First-principles data

BaCaGa₂Si₂ (space group No. 194) | r2SCAN meta-GGA | Ga–Si nearest-neighbor distance 2.44 angstrom | Ca–Ga nearest-neighbor distance 3.11 angstrom | Ba–Si nearest-neighbor distance 3.43 angstrom
CeAl (space group No. 63) | r2SCAN meta-GGA | first-neighbor distance r(Al–Al) 2.74 angstrom | Ce–Al nearest-neighbor distance 3.17 angstrom